BaZn2Al4Ga (Immm) | DFT-PBEsol | unit-cell volume (16 atoms) 313.2 Å³ | volume per atom 19.58 Å³
tetragonal Zr2TiNbN4 (P4mm, #99) | MACE-MPA-0 (machine-learned potential) | unit cell volume (Z = 1) 91.16 Å³ | volume per atom 11.40 Å³
orthorhombic Cd3SeTe2 (Imm2, #44) | DFT (LDA) | cell volume (12 atoms) 377.5 Å³
cubic TiWIrAl (F-43m, #216) | DFT-PBEsol | volume of the conventional unit cell 232.6 Å³ | number of formula units Z 4 | volume per atom 14.54 Å³
rhombohedral Hf4C3N (R-3m, #166) | DFT-PBE | unit cell volume (hexagonal axes, 24 atoms) 294.9 Å³
tetragonal Ni4Ir2In2C (P4/mmm, #123) | DFT-r2SCAN | conventional cell volume (9 atoms) 115.6 Å³
α-niobium dioxide | PET-OMat (a learned potential that was trained on PBE), at its own relaxed structure and not DFT's | unit-cell volume 1178 Å³ | number of formula units Z 32
rhombohedral LiB26N26 (R-3, #148) | r2SCAN+D4 | cell volume (hexagonal axes, Z = 3) 1396 Å³
LaCu2 (P6/mmm) | r2SCAN+D4 | cell volume 61.01 Å³ | number of formula units Z 1
hexagonal InNbS2 (P-6m2, #187) | r2SCAN+rVV10 | unit cell volume (4 atoms) 78.96 Å³
hexagonal MoRu3 (P63/mmc, #194) | DFT-PBEsol | unit cell volume (8 atoms) 110.2 Å³
monoclinic Zn2Sn2Sb3P (C2, #5) | DFT-HSE06 | unit cell volume 467.3 Å³ | number of atoms in the cell 16
monoclinic chromium arsenate (P21/c, #14) | DFT-r2SCAN | conventional cell volume (Z = 2) 114.2 Å³
tetragonal tungsten digermanide (I4/mmm, #139) | PET-OMAD-S (machine-learned potential) | volume of the conventional unit cell (6 atoms) 89.42 Å³
orthorhombic Pt3Zn3Sb2 (Pmm2, #25) | PET-OMat-S (machine-learned potential) | volume of the conventional unit cell 142.0 Å³ | number of atoms in the cell 8
monoclinic Rb2AcYTe3S (Pm, #6) | TM | volume of the conventional unit cell (Z = 1) 297.1 Å³ | volume per atom 37.13 Å³
Al5NP3As (Imm2) | DFT-r2SCAN | volume of the conventional unit cell 367.0 Å³ | number of atoms in the cell 20
trigonal Hg4CdTe5 (P3m1, #156) | r2SCAN+rVV10 | volume of the conventional unit cell 695.2 Å³ | number of formula units Z 2 | volume per atom 34.76 Å³
L12 Pt3In | SCAN+rVV10 | unit cell volume 62.41 Å³ | number of atoms in the cell 4
rhombohedral CdMoCl6 (R-3m, #166) | rev-vdW-DF2 | cell volume V (hexagonal axes, 24 atoms) 762.4 Å³ | volume per atom 31.77 Å³
trigonal LiAu6Sn9 (P3m1, #156) | DFT-r2SCAN | unit cell volume (Z = 1) 381.3 Å³
tetragonal TaRu (P4/mmm, #123) | DFT-PBE | unit cell volume 31.79 Å³ | number of formula units Z 1
LiInTe2 (P3m1) | DFT-r2SCAN | volume of the unit cell 119.8 Å³ | number of formula units Z 1
Ni6O7 (C2/m) | r2SCAN+U | volume of the unit cell (Z = 2) 248.8 Å³